Formula	Space group	Case	Theory	Remark	Result	experiment
Ca2InAlO5	Cmc21	-	r2SCAN	-	bulk over shear modulus 1.65; longitudinal sound speed 6.36 km/s; transverse sound speed 3.68 km/s; mean sound speed 4.09 km/s; Debye temperature 531 K; minimum lattice thermal conductivity 1.5 W/(m K)	-
(11$\bar{2}$0) Fe$_{2}$PtNi surface	R$\bar{3}$m	5.2 Å film	PBEsol	-	mean distance to the nearest neighbour 2.419 Å; distance between the film's outermost nuclei 4.026 Å; shortest distance between two atoms 2.347 Å	-
bixbyite In$_{2}$O$_{3}$	-	v$_\text{O}$–Ti$_\text{In}$ complex	PBE0	-	binding energy (positive if they attract) (Ti_In(+1) + v_O(+2) → Ti_In–v_O(+3)) -0.30 eV	-
GeSe$_{2}$	P6$_{3}$mc	-	vdW-DF-cx	-	volume 22.8 Å³/atom	-
Mg6PdAu3	P21/m	-	r2SCAN	-	states at the Fermi level 0.28 per eV per atom	-
C$_{12}$H$_{8}$Ca$_{2}$O$_{6}$	P2$_{1}$/c	-	r2SCAN+rVV10	-	energy above hull 125 meV/atom; cohesive energy 5.59 eV/atom; density 1.97 g/cm³	-
Mg$_{2}$Hg$_{2}$Se$_{3}$Te	R3m	-1% biaxial strain in the (11-20) plane	MACE-MPA-0 (machine-learned potential)	-	lowest optical phonon at the zone centre (negative if imaginary) 20.07 cm⁻¹	-
rock-salt CaTe	-	-	PET-OMat, Reuss's bound at 300 K, on a structure that the potential relaxed and DFT didn't	-	bulk modulus 34 GPa	bulk modulus 42 GPa (rock-salt)
Sr$_{2}$Bi$_{2}$O$_{7}$	Imma	Sr$_\text{Bi}$ defect, site 4d at 0.25 0.25 0.75	HSE06	-	transition level above valence band (0/-1) 1.58 eV; transition level below conduction band (0/-1) 0.09 eV; transition level above valence band (-1/-3) 1.60 eV; transition level below conduction band (-1/-3) 0.07 eV	-
ZrPtCuAl	F$\bar{4}$3m	-	mBEEF	-	density of states within about 0.4 eV of the Fermi level 0.366 states/eV per atom	-
CoIr$_{2}$Pd	R$\bar{3}$m	-	r2SCAN	-	field gradient Vzz (Co) -3.95 ×10²¹ V/m²; field gradient's asymmetry (Co) 0.00; quadrupole coupling size (Co) 40.1 MHz; highest NQR line (Co) 8.59 MHz; field gradient Vzz (Pd) 2.95 ×10²¹ V/m²; field gradient's asymmetry (Pd) 0.00	-
La2ZrO2	I4/mmm	-	MS1	doubtful: it includes the strain energy of another functional's geometry	energy of formation -1.88 eV/atom	-
Cs$_{2}$SnH$_{2}$F$_{4}$	I4/mmm	-	r2SCAN+rVV10	-	volume 20.2 Å³/atom	-
ZnBeS$_{2}$	P$\bar{4}$m2	-	r2SCAN	-	electron mass (in the ab plane) 0.58 m_e; electron mass (along c) 0.33 m_e	-
BaSrNi$_{2}$O$_{6}$	P$\bar{6}$m2	-	r2SCAN+U	-	calculated band gap 1.86 eV	-
SrPd$_{5}$P$_{2}$	Immm	-	r2SCAN	-	field gradient Vzz (Sr) -1.34 ×10²¹ V/m²; field gradient's asymmetry (Sr) 0.04; quadrupole coupling size (Sr) 9.85 MHz; highest NQR line (Sr) 1.64 MHz; field gradient Vzz (P) 4.55 ×10²¹ V/m²; field gradient's asymmetry (P) 0.93	-
NiPt$_{3}$Ge$_{4}$	Pm	-	r2SCAN	-	elastic constant (C46) -4.9 GPa	-
Ta$_{2}$V$_{3}$Fe	R$\bar{3}$m	-	r2SCAN	metallic, and in good metals electrons carry most of the heat	bulk over shear modulus 2.23; longitudinal sound speed 5.51 km/s; transverse sound speed 2.92 km/s; mean sound speed 3.26 km/s; Debye temperature 399 K; minimum lattice thermal conductivity 1.1 W/(m K)	-
CdAt$_{2}$	I$\bar{4}$2d	-	HSE06	-	mean electron mass 0.25 m_e	-
SrYAgSe3	C2/m	-	HSE06	-	calculated widest gap near the Fermi level 1.583 eV; calculated gap between filled and empty levels 1.583 eV	-
FrFeF$_{3}$	C2/m	-	r2SCAN+U	-	sizes of spin moments (with spin-orbit coupling, Fe) 3.47 μB	-
tetragonal MnCuAs	P4/nmm	-	r2SCAN	-	magnetisation μ0M in r2SCAN 0.00 T	-
PtGeSe4	C2/m	-	r2SCAN+rVV10 and r2SCAN	-	hole Frohlich coupling 0.430; hole polaron binding 10 meV; mean longitudinal polar phonon 23 meV	-
NbB	P2$_{1}$/m	-	MS-PBEl	-	density of states within about 0.4 eV of the Fermi level 0.238 states/eV per atom	-
TlAgThSe3	Cmcm	at 300 K	r2SCAN+rVV10	-	median free path (heat carriers) 3.5 nm; median speed (heat carriers) 1.2 km/s; median lifetime (heat carriers) 3.2 ps	-
(100) TbOCl surface	P4/nmm	5.8 Å film	r2SCAN	doubtful: the cell isn't fully relaxed	surface ionization energy 4.15 eV	-
Rh5Cd	P4/mmm	+1.2% uniaxial strain along [110]	PET-OMAD-S (machine-learned potential)	-	energy relative to the unstrained cell 1.851 meV/atom; uniaxial stress, positive in tension 3.431 GPa	-
AgCuIn$_{2}$S$_{4}$	I$\bar{4}$2m	Cu$_\text{In}$ defect	HSE06	-	transition level above valence band (-1/-2) 0.99 eV; transition level below conduction band (-1/-2) 0.10 eV	-
Fe7Ge3	C2/m	-	r2SCAN	-	mean Bader basin volume (Fe) 11.4 Å³; mean Bader basin volume (Ge) 15.2 Å³	-
gamma-GaSe	R3m	-	r2SCAN+rVV10 shifted to the HSE06 gap	-	calculated onset above band gap 0.25 eV; onset of direct absorption at 10 per μm 3.52 eV; direct absorption at 589 nm 1.0 per μm; efficiency of an ideal solar cell 0.5 μm thick by direct absorption 17.9 %	-
Ta$_{6}$NbMo$_{2}$	C2/m	-	r2SCAN	-	absorption of a small sphere in water (400 to 700 nm) 13 μm²/μm³; absorption of a small sphere in water (700 to 1350 nm) 4.6 μm²/μm³	-
HoTaO$_{4}$	P2/c	-	r2SCAN	-	mean electron mass 1.90 m_e	-